First-principles data

Sr2AlSi2 (I4/mmm) was studied in GGA-PBEsol, where its unit-cell volume equals 278.5 Å³ and its number of atoms in the cell equals 10.

BaPaReN4 (barium protactinium rhenium nitride) (P4/nmm) was studied in r2SCAN+rVV10, where its volume of the conventional unit cell equals 202.0 Å³ and its number of atoms in the cell equals 14.

Cd2AgInS4 (cadmium silver indium sulfide) (Cm) was studied in GGA-PBEsol, where its volume of the unit cell equals 389.6 Å³ and its number of atoms in the cell equals 16.

Within GGA-PBEsol, BaSrCoVO6 (F-43m) is found to have a cell volume (Z = 4) of 445.3 Å³.

Within SevenNet-l3i5 (machine-learned potential), BaAl2ZrO6 (I-42m) is found to have a unit-cell volume (20 atoms) of 220.8 Å³.

Rb6BiAs (rubidium bismuth arsenide) (P4/mmm) was studied in GGA-PBE, where its cell volume equals 351.6 Å³ and its number of formula units Z equals 1.

Within GGA-PBE, Ag2SnSeS2 (Cc) is found to have a cell volume (Z = 4) of 626.4 Å³.

Rb4Au2O (rubidium gold oxide) (I4/mmm) was studied in r2SCAN meta-GGA, where its unit cell volume (Z = 2) equals 518.6 Å³.

Cs3MnZr7Cl20 (cesium manganese zirconium chloride) (R-3c) was studied in r2SCAN+rVV10, where its unit cell volume (hexagonal axes, Z = 6) equals 4968 Å³ and its volume per atom equals 26.71 Å³.

Within PET-OMat-S (machine-learned potential), Co3PdGe4 (cobalt palladium germanide) (Pm) is found to have a cell volume (8 atoms) of 112.8 Å³.

Within MACE-MPA-0 (machine-learned potential), InGaTe3 (R32) is found to have a unit-cell volume (hexagonal axes) of 918.8 Å³ and a number of formula units Z of 6.

Within HSE06 hybrid DFT, Ga2Cr3O8 (gallium chromium oxide) (C2/m) is found to have a unit cell volume (26 atoms) of 281.6 Å³.